First-principles data

1. WTiV2C4 [Pmm2]: DFT-PBEsol formation energy -0.16 eV atom⁻¹
2. Sr2Ge3O8 [C2/m], (100) surface, ending in Sr over O, from the bulk band edges: DFT-HSE06 valence band maximum below the vacuum level 3.41 eV
3. amorphous Hf₀.₇₈W₀.₂₂O₂.₂₂: r2SCAN+rVV10 (remark: a learned potential made the glass) average Z*(Hf) 5.05 e, average Z*(O) -2.31 e, average Z*(W) 5.35 e
4. LaTiNi₂Ge₂ [P-3m1, #164]: DFT-r2SCAN bulk modulus B0 121 GPa
5. SrCa₆Sn₃N₂ [Cmmm, #65]: DFT-r2SCAN optical absorption per unit volume of a small spherical particle in water between 400 and 700 nm 13 μm²/μm³, optical absorption per unit volume of a small spherical particle in water between 700 and 1350 nm 3.8 μm²/μm³
6. AuInSe₂ [I-42m, #121]: HSEsol magnetic moment 0.00 Bohr magnetons per atom
7. PbAm3I8 [P3m1]: DFT-HSE06 calculated Eg^dir 1.47 eV
8. Sc4IrBi2 [I4/mcm]: DFT-r2SCAN magnetic moment 0.14 Bohr magnetons per atom
9. LaRhZn₁₁ [P-1, #2], neutral missing zinc atom (next to 2 La, 1 Rh and 9 Zn), 26-atom cell, chemical potentials of the pure elements: r2SCAN+SOC (remark: doubtful: it includes the strain energy of another functional's geometry) formation enthalpy 1.00 eV
10. Nd₂CN₂O₂ [P-3m1, #164]: DFT-PBEsol magnetic moment 0.86 Bohr magnetons per atom
11. moissanite-6H (SiC), phosphorus dopant on a carbon site: the study of a defect in HSE06 (with r2SCAN's lattice and size correction) EC − ED (HSE06) 0.12 eV, HSE06 ionization energy of the deepest defect level, measured from the nearer band edge 0.12 eV
12. C₂₁H₃₀AuF₆Sb [R3, #146]: r2SCAN+rVV10 second-order elastic constant C11 25.3 GPa, second-order elastic constant C12 11.4 GPa, second-order elastic constant C13 9.1 GPa, second-order elastic constant C33 20.3 GPa, second-order elastic constant C44 1.5 GPa, second-order elastic constant C14 -0.5 GPa